Within DFT (r2SCAN), Mn2Ni2SbTe (F-43m) is found to have a calculated band-gap energy of 0.00 eV.
Ba3SrSn2O8 (Amm2) was studied in hybrid DFT (HSE06), where its calculated band-gap energy equals 4.47 eV.